| Crystal | Space group | Functional | Formation energy from the elements [eV atom⁻¹] |
|---|---|---|---|
| Pd3Cs2S4 | #69 | r²SCAN+rVV10 | -0.90 |